DFT results

| formula | space group | method | result |
|---|---|---|---|
| CsLiOsH6 | Cm | r²SCAN | E above hull 43 meV atom⁻¹; E_coh 2.96 eV atom⁻¹; density ρ 4.91 g/cc; formation energy per atom including spin-orbit coupling -0.251 eV atom⁻¹ |
| Ba4PAt3 | Cmmm | HSE06 | calculated SOC-corrected band gap 0.00 eV |